tetragonal Cu2CdGeTe4 [I-42m] was studied in r²SCAN+rVV10, where its unit cell volume (16 atoms) equals 450.7 Å³.

Within DFT-PBEsol, cubic ordered CaTe0.25Se0.75 [Pm-3m] is found to have a unit cell volume of 214.7 Å³ and a number of atoms in the cell of 8.

Within r²SCAN+rVV10, trigonal Y2Bi2SbCl [P3m1] is found to have a unit cell volume of 383.0 Å³ and a number of formula units Z of 2.

Within MACE-MPA-0+D3(BJ) (machine-learned potential), tetragonal Lu2TaNbO8 [I-4] is found to have a unit cell volume (24 atoms) of 285.0 Å³.

Within DFT-HSE06, LaMo2Ga2C [P4/mmm] is found to have a unit cell volume of 102.7 Å³ and a number of atoms in the cell of 6.

orthorhombic ZnSeF6 [Pnma] was studied in r²SCAN+rVV10, where its unit cell volume equals 433.9 Å³ and its number of atoms in the cell equals 32.

orthorhombic Ti2V4Pd3 [Fmm2] was studied in DFT-r2SCAN, where its unit cell volume equals 524.9 Å³ and its number of formula units Z equals 4.

tetragonal Pb2NbTaO6 [P4/mmm] was studied in DFT-PBEsol, where its unit cell volume equals 131.8 Å³, its number of formula units Z equals 1 and its volume per atom equals 13.18 Å³.

monoclinic TlMnGe2O6 [C2/c] was studied in PBE+U, where its unit cell volume equals 551.6 Å³ and its number of atoms in the cell equals 40.

rhombohedral GdBiTe3 [R3m] was studied in DFT-r2SCAN, where its unit cell volume (hexagonal axes, 15 atoms) equals 542.2 Å³.

Within MACE-MPA-0 (machine-learned potential), RhIn3 [Cmcm] is found to have a unit cell volume of 337.9 Å³, a number of formula units Z of 4 and a volume per atom of 21.12 Å³.

Within DFT-r2SCAN, orthorhombic Sc2SeS2 [Immm] is found to have a unit cell volume of 228.5 Å³ and a number of atoms in the cell of 10.

YV2Ga2 [I4/mmm] was studied in DFT-HSE06, where its unit cell volume (Z = 2) equals 173.8 Å³ and its volume per atom equals 17.38 Å³.

Within SG4, monoclinic CdHg4Se3Te2 [Cm] is found to have a unit cell volume (20 atoms) of 620.5 Å³ and a volume per atom of 31.03 Å³.

Within DFT (LDA), Ti2ZnGa [P4/mmm] is found to have a unit cell volume (4 atoms) of 57.82 Å³ and a volume per atom of 14.45 Å³.

Within MACE-MPA-0 (machine-learned potential), orthorhombic Ba2BeO3 [Cmce] is found to have a unit cell volume (48 atoms) of 776.8 Å³.

trigonal WSiC2 [P3m1] was studied in DFT-PBE, where its unit cell volume equals 93.70 Å³ and its number of formula units Z equals 2.

orthorhombic Ca2Ni2Al [Immm] was studied in DFT-PBEsol, where its unit cell volume equals 190.7 Å³ and its number of formula units Z equals 2.

t-zirconia was studied in MACE-MPA-0 (machine-learned potential), where its unit cell volume equals 70.57 Å³ and its number of formula units Z equals 2.

triclinic Ti3Te4S2 [P1] was studied in rVV10, where its unit cell volume equals 232.1 Å³, its number of atoms in the cell equals 9 and its volume per atom equals 25.79 Å³.

Within PET-OMat-S (machine-learned potential), tetragonal Ba2Mn3Sb2O2 [I4/mmm] (remark: doubtful: it relaxed to a cell whose proportions differ from the given one's by over 8%) is found to have a unit cell volume of 425.6 Å³ and a number of formula units Z of 2.

Within r²SCAN+D3(BJ), rhombohedral Na5CuSb2 [R-3m] is found to have a unit cell volume (hexagonal axes, Z = 3) of 614.5 Å³.

rhombohedral MgSnN2 (magnesium tin nitride) [R-3m] was studied in DFT-r2SCAN, where its unit cell volume (hexagonal axes) equals 134.5 Å³, its number of atoms in the cell equals 12 and its volume per atom equals 11.21 Å³.

Within DFT-r2SCAN, orthorhombic YFeGeSi [Cmcm] is found to have a unit cell volume (Z = 4) of 272.3 Å³.